Task: estimate the r²SCAN result for Li2AgAsS4 (space group I-42m).
Answer: volume of the unit cell 333.3 Å³, number of formula units Z 2 and volume per atom 20.83 Å³